At the Boltzmann equation in r2SCAN level, KBS2 (R-3c, #167) shows a mean phonon Γ/ω at 300 K (r2SCAN BTE) of 11.84 %.
At the Boltzmann equation in r2SCAN+rVV10 level, Tl2MnTeO6 (P-31c, #163) (temperature: 300) shows a mean phonon Γ/ω at 300 K (r2SCAN BTE) of 1.47 % and a proportion of κ_L due to wave-like phonon tunnelling at 300 K (Boltzmann equation, r2SCAN) of 5.67 %.
According to Boltzmann equation in r2SCAN, Na2CaSiS4 (P21212, #18) (temperature: 300) has a mean phonon Γ/ω at 300 K (r2SCAN BTE) of 10.37 %.
According to Boltzmann equation in r2SCAN, Be2Nb2O7 (C2/c, #15) has a mean phonon Γ/ω at 300 K (r2SCAN BTE) of 12.28 %.